When ZnAl2Ir2O7 (#160) is calculated with r²SCAN, the unit cell volume (hexagonal axes, 36 atoms) is 369.4 Å³ and the volume per atom is 10.26 Å³.

We ran PET-OMat-S (machine-learned potential) on Ti3MoN2 (#44) and found that its volume of the conventional unit cell is 150.0 Å³, its number of formula units Z is 2 and its volume per atom is 12.50 Å³.

When Pt2SeO (#123) is calculated with PBEsol, the volume of the unit cell is 59.87 Å³ and the number of atoms in the cell is 4.

When InGa2AlO6 (R3) is calculated with MACE-MPA-0+D3(BJ) (machine-learned potential), the volume of the unit cell (hexagonal axes) is 304.7 Å³ and the number of formula units Z is 3.

We ran PBE on rock-salt HgTe (Fm-3m) and found that its conventional cell volume is 231.4 Å³ and its number of atoms in the cell is 8.

We ran r²SCAN on Ba2CaPt2 (#71) and found that its unit cell volume (Z = 2) is 309.6 Å³.

We ran HSE06 on Li2AgSiO4 (#15) and found that its cell volume V is 355.5 Å³, its number of formula units Z is 4 and its volume per atom is 11.11 Å³.

When Ca5Ga6O14 (#36) is calculated with r²SCAN, the conventional cell volume is 1356 Å³, the number of formula units Z is 4 and the volume per atom is 13.56 Å³.

We ran r2SCAN+rVV10 on Ag2Mg5Cd3I12Br6 (#150) and found that its volume of the unit cell is 879.2 Å³, its number of formula units Z is 1 and its volume per atom is 31.40 Å³.

We ran r2SCAN+U on manganese(II) hexafluorotitanate (#148) and found that its volume of the conventional unit cell (hexagonal axes, Z = 3) is 334.6 Å³.

We ran r2SCAN+D3(BJ) on ThS3 (#11) and found that its cell volume is 204.7 Å³ and its number of formula units Z is 2.

When HfVSe4 (#10) is calculated with PBE+D3(BJ), the cell volume is 128.7 Å³ and the number of formula units Z is 1.

When In2Al2NAs3 (#156) is calculated with LDA, the conventional cell volume (Z = 1) is 175.1 Å³.

When η-Cu2In (P63/mmc) is calculated with PBE, the unit-cell volume (6 atoms) is 92.22 Å³.

We ran r²SCAN on K2CdSiSe4 (I-42m) and found that its conventional cell volume is 515.4 Å³ and its number of atoms in the cell is 16.

We ran PBEsol on Mg8Bi (#139) and found that its unit cell volume is 419.6 Å³, its number of formula units Z is 2 and its volume per atom is 23.31 Å³.